RuInO4 in P2_1/c, No. 14 was studied in DFT-LDA, where its D(E) averaged from about 0.4 eV below to about 0.4 eV above EF equals 0.699 states/eV per atom, its electron spin polarization in an energy window around EF equals -1.85 % and its largest atomic spin magnetic moment equals 0.381 μB.
Hf4Ti3CN6 in R3m was studied in hybrid DFT (HSE06), where its D(E) averaged from about 0.4 eV below to about 0.4 eV above EF equals 0.277 states/eV per atom.
Within hybrid DFT (HSE06), La3Ir4P4 in Immm is found to have a D(E) averaged from about 0.4 eV below to about 0.4 eV above EF of 0.254 states/eV per atom.
Within TM, a neutral S-on-Nb antisite defect (13-fold site) in Nb5S2 in P-1, No. 2 (28-atom supercell) is found to have a D(E) averaged from about 0.4 eV below to about 0.4 eV above EF of 0.697 states/eV per atom.
SrPdSn3 in Fmm2, No. 42 was studied in optB88-vdW, where its D(E) averaged from about 0.4 eV below to about 0.4 eV above EF equals 0.381 states/eV per atom.
Zr6FeCd5 in Immm, No. 71 (at 6 GPa) was studied in DFT (PBEsol), where its D(E) averaged from about 0.4 eV below to about 0.4 eV above EF equals 0.744 states/eV per atom.
Within TM, PbCu2O3 in Pmmn, No. 59 is found to have a D(E) averaged from about 0.4 eV below to about 0.4 eV above EF of 0.338 states/eV per atom.
Within rVV10, a neutral Te-on-Zr antisite in HfZr2NbTe8 in P-1 (24-atom cell) is found to have a D(E) averaged from about 0.4 eV below to about 0.4 eV above EF of 0.448 states/eV per atom.
MgGa5O8 in F-43m, No. 216 was studied in DFT (r2SCAN), where its D(E) averaged from about 0.4 eV below to about 0.4 eV above EF equals 0.083 states/eV per atom.
GeSi3C in R3m, No. 160 was studied in r²SCAN+rVV10, where its D(E) averaged from about 0.4 eV below to about 0.4 eV above EF equals 0.095 states/eV per atom.
YZnPtGe2 in F222, No. 22 was studied in HSE03, where its D(E) averaged from about 0.4 eV below to about 0.4 eV above EF equals 0.179 states/eV per atom.
Sn substituting for Ga in Ti2MnIr2CuGa2 in P-4m2 (1 in 8) was studied in rev-vdW-DF2, where its D(E) averaged from about 0.4 eV below to about 0.4 eV above EF equals 0.367 states/eV per atom.
A neutral Hf-site vacancy (next to 3 S and 3 Se) in Hf2TiSSe5 in P3m1, No. 156 (36-atom supercell) was studied in rVV10 (remark: doubtful: the cells may differ in a second way, such as a distortion that only some of them made, so their differences needn't come from the stated change), where its D(E) averaged from about 0.4 eV below to about 0.4 eV above EF equals 0.171 states/eV per atom.
Pd18TlIn26 in R3m, No. 160 was studied in SOGGA, where its D(E) averaged from about 0.4 eV below to about 0.4 eV above EF equals 0.278 states/eV per atom.
Within WC, Ti at the Co position in CoPt3 in Pm-3m, No. 221 (1/8 substitution) is found to have a D(E) averaged from about 0.4 eV below to about 0.4 eV above EF of 1.294 states/eV per atom, an electron spin polarization in an energy window around EF of -41.04 %, a net spin magnetic moment per cell of 18.76 μB and a largest atomic spin magnetic moment of 1.970 μB.
WRu3Al2 in P4/mmm, No. 123 was studied in DFT (PBEsol), where its D(E) averaged from about 0.4 eV below to about 0.4 eV above EF equals 0.535 states/eV per atom.
Within DFT (PBEsol), ordered Hf0.5Ti0.5Nb0.5Ta0.5C2 in P-1, No. 2 (biaxial ε∥ = -0.8%, (100) plane) is found to have a D(E) averaged from about 0.4 eV below to about 0.4 eV above EF of 0.287 states/eV per atom, a strain energy per atom of 2.672 meV atom⁻¹ and an average in-plane stress (tensile positive) of -5.001 GPa.
Within mBEEF, TiRh6Al5 in Cmmm is found to have a D(E) averaged from about 0.4 eV below to about 0.4 eV above EF of 0.451 states/eV per atom.
Within DFT (r2SCAN), Mg3MoN3 in Cmcm, No. 63 (biaxial ε∥ = -0.8%, (001) plane) is found to have a D(E) averaged from about 0.4 eV below to about 0.4 eV above EF of 0.081 states/eV per atom, a strain energy per atom of 1.580 meV atom⁻¹ and an average in-plane stress (tensile positive) of -2.619 GPa.
Zr2CuAs4 in P-4m2, No. 115 was studied in MS-PBEl, where its D(E) averaged from about 0.4 eV below to about 0.4 eV above EF equals 0.258 states/eV per atom.
A neutral Se-site vacancy in Sc2BiSe in R3m, No. 160 (28-atom supercell) was studied in vdW-DF3-opt2, where its D(E) averaged from about 0.4 eV below to about 0.4 eV above EF equals 0.682 states/eV per atom.
Within DFT (PBEsol), Ti3NTe in Cmcm, No. 63 is found to have a D(E) averaged from about 0.4 eV below to about 0.4 eV above EF of 0.700 states/eV per atom.
ScNi3Ga2 in P6_3/mmc, No. 194 (-2% [0001] uniaxial strain) was studied in mTASK, where its D(E) averaged from about 0.4 eV below to about 0.4 eV above EF equals 0.416 states/eV per atom.
CoAg3Au3In5 in P3m1 was studied in AM05, where its D(E) averaged from about 0.4 eV below to about 0.4 eV above EF equals 0.648 states/eV per atom, its electron spin polarization in an energy window around EF equals -39.81 % and its largest atomic spin magnetic moment equals 1.716 μB.